Computed values

r2SCAN with HSE06 band edges run on Mg₂Ge₃O₈ (C2/m), H at an interstitial site, under the most favorable growth conditions for the defect (remark: further charges may be stable) finished: formation energy with Fermi level at valence band top (charge +1) = -2.51 eV, formation energy with Fermi level at valence band top (charge -1) = 7.63 eV